DFT results

Task: estimate the r2SCAN result for LaCuGa [P-6m2].
Answer: quadrupole coupling size (Ga) 41.4 MHz and highest NQR line (Ga) 20.7 MHz

Task: estimate the r2SCAN result for wurtzite gallium arsenide [P6_3mc].
Answer: thermal expansion at 300 K (a) 6.4 ppm/K, thermal expansion at 300 K (b) 6.4 ppm/K and thermal expansion at 300 K (c) 6.6 ppm/K
Experimentally, GaAs (F-43m) has a linear thermal expansion coefficient of 5.73 10⁻⁶/K (300 K). Experimentally, GaAs (zincblende, F-43m) has a linear thermal expansion coefficient of 5.74 10⁻⁶/K (293 K).

Q: What does r2SCAN give for Sr2Pd4As3 [I-4m2]?
A: The calculated band gap is 0.00 eV.

Q: What does WC give for the FeAuSb4 (110) surface [P2/m] (9.4 Å film)?
A: The density of states within about 0.2 eV of the Fermi level is 0.451 states/eV per atom.

Task: estimate the r2SCAN+rVV10 result for BiSb3Te3S3 [Cm].
Answer: electrons per atom (filled shells, Bi 6s) 2.0, band centre from the valence band top (filled shells, Bi 6s) -10.79 eV, electrons per atom (filled shells, Bi 6p) 2.5, electrons per atom (filled shells, Sb 5s) 1.9, band centre from the valence band top (filled shells, Sb 5s) -8.83 eV and electrons per atom (filled shells, Sb 5p) 2.5

Q: What does r2SCAN give for MnV2Te4 [C2/m]?
A: The magnetisation is 0.59 T and the spin polarisation at Fermi level is 100 %.

Task: estimate the r2SCAN result for HfTi2Ga [Cmcm].
Answer: magnetic moment 0.00 μB/atom

Q: What does r2SCAN give for Hf3GeAs2 [Immm]?
A: The states at the Fermi level per eV per atom of its element (Hf 5d) is 0.62, the states at the Fermi level per eV per atom of its element (Ge 4s) is 0.009, the states at the Fermi level per eV per atom of its element (Ge 4p) is 0.13, the states at the Fermi level per eV per atom of its element (As 4s) is 0.010 and the states at the Fermi level per eV per atom of its element (As 4p) is 0.11.

Task: estimate the r2SCAN with HSE06 band edges result for hydrogen at an interstitial site (H_i) in Mg2HgS3 [Fdd2] (in the growth that favours it most).
Answer: formation energy with Fermi level at valence band top (charge +1) -0.38 eV and formation energy with Fermi level at valence band top (charge -1) 4.27 eV

Task: estimate the PBEsol result for BaMg2Sb2 [C2/c].
Answer: energy relative to the I4/mmm structure 60.04 meV/atom

Q: What does HSE06 give for Sc2CS [R-3m]?
A: The calculated least direct gap is 1.11 eV, the calculated band gap with spin-orbit coupling is 0.20 eV and the calculated least direct gap with spin-orbit coupling is 1.11 eV.

Q: What does revM06 give for C7H7NO2Se4 [P21/c]?
A: The calculated band gap is 3.83 eV.

Task: estimate the r2SCAN result for Zr12AuIn3 [P4/mmm].
Answer: states at the Fermi level per eV per atom of its element (Zr 4d) 1.01, states at the Fermi level per eV per atom of its element (Au 5d) 0.14, states at the Fermi level per eV per atom of its element (In 5s) 0.015 and states at the Fermi level per eV per atom of its element (In 5p) 0.18

Task: estimate the r2SCAN result for the Ca4RuN4 (01-1) surface [P-1].
Answer: work function 2.69 eV

Task: estimate the PET-OMat-S (machine-learned potential) result for ScInN2 [P4/nmm].
Answer: lowest optical phonon at the zone centre (negative if imaginary) 109.4 cm⁻¹

Q: What does r2SCAN give for neutral antisite aluminum on the nickel sublattice (AlNi) in NiCu2Al [I-4m2] (32-atom cell)?
A: The mean outward shift of the defect site's first shell of neighbours is 0.032 Å and the largest shift of a host atom is 0.122 Å.

Q: What does r2SCAN+U give for magnesium peroxide (MgO2) [Pa-3]?
A: The formation energy is -1.97 eV/atom.
As measured, MgO2 (Pa-3) has a formation enthalpy of -148.9 kcal/mol (298 K).

Q: What does r2SCAN give for alpha-potassium alanate?
A: The density is 1.28 g/cm³, the energy above competing phases is -40 meV/atom and the cohesive energy is 2.57 eV/atom.
When it is measured, the density is 1.24 g/cm³.

Task: estimate the LDA result for a 2D sheet of SnGeS3.
Answer: ionization potential 5.75 eV

Task: estimate the r2SCAN+rVV10 result for the hexagonal K3Sb(0001)/hexagonal MoTe2(0001) interface.
Answer: work of separation 0.335 J/m², shortest distance across 3.56 Å and interface dipole -1.73 eV

Task: estimate the r2SCAN + SOC result for electrons in the conduction band of Ba6Mg7F26 [Immm].
Answer: Seebeck coefficient at 300 K (doping 1e+18 per cm³) -409 μV/K, Seebeck coefficient at 300 K (doping 1e+19 per cm³) -218 μV/K and Seebeck coefficient at 300 K (doping 1e+20 per cm³) -71 μV/K

Task: estimate the HSE06 result for silicon substituting for aluminum (SiAl) in a-Al–Mg–O (28.6 at.% Al, 14.3 at.% Mg and 57.1 at.% O) (mean over sites) (remark: this method missed its lab check; a learned potential made the glass; only 2 of 6 sites gave a value).
Answer: vertical level above valence band (charge 0 to +1) 2.49 eV and vertical level below conduction band (charge 0 to +1) 2.72 eV

Q: What does r2SCAN+U give for MgFeTeO6 [P312] (remark: without LO-TO splitting)?
A: The highest zone-center phonon is 694 cm-1.

Task: estimate the AM05 result for AlB2-type tantalum diboride.
Answer: density of states within about 0.4 eV of the Fermi level 0.320 states/eV per atom